DFT results

tetragonal ScAsS (space group P4/nmm); PET-OMat-S (machine-learned potential); E_form -1.34 eV/atom
CaGa2SnAs4 (space group I-42m); HSEsol; E_form -0.39 eV/atom
tetragonal strontium tin fluoride SrSnF4 (space group P4/mmm); r2SCAN; E_form -3.25 eV/atom
hexagonal Sr-Mg-Pt compound SrMg3Pt2 (space group P6/mmm); r2SCAN; E_form -0.67 eV/atom